Simulation summary

[r2SCAN+rVV10] (NH4)2RuCl6 (Fm-3m): nearest-neighbour N–H distance = 1.02 Å, nearest-neighbour Ru–Cl distance = 2.34 Å